Computed values

Compound, Space group, System, Method, Remark, Calculated band gap [eV]
Ba24AuZr5O34(O2), P1, -, r2SCAN0, -, 3.16
C15 TiCo2, -, -, MN15-L, -, 0.00
Ti(SO4)2, R3, -, HSE, -, 3.96
LaAgCdSb2, P3m1, applied [11-20]–[1-100] shear of +4.5%, HSE, -, 0.45
NaZnSH, R-3m, -, r²SCAN, -, 3.37
Pb6SnO8, Fm-3m, -, N12, doubtful: the gap is so narrow that the bands may be crossed or inverted, 0.06
NiMn2O6, P-31m, -, r²SCAN, -, 0.00
Ag2Zn2AlGaTe6, P1, -, HSE, -, 1.13
KLiZrF6, P312, -, HSE, -, 9.49
PdHf2O5, P21/c, -, r²SCAN, -, 1.74
Pt3GeO8, C2/m, -, HSE, -, 1.66
TiBr2, P63mc, -, HSE, -, 2.59
monoclinic ScOF, P21/c, -, HSE, -, 6.40
Ba3SiN3, Cmce, -, HSE, -, 0.00
SrVO3Cl, Pnma, -, r²SCAN, -, 2.32
NiFeCl5, C2/c, -, HSE, -, 2.41